DFT results

Formula	Symmetry	Functional	Total magnetic moment per formula unit [μB]
TaSe	Pnma	r2SCAN+rVV10	0.00